Simulation summary

Formula, Symmetry, Theory, Result
Au1 Cd2 Sc1 Te4, R3m, DFT (r2SCAN), "conventional cell volume (hexagonal axes, 24 atoms) 831.6 Å³"
Mo1 O6 Sr2 V1, P4/mmm, DFT (r2SCAN), conventional cell volume 120.1 Å³; number of atoms in the cell 10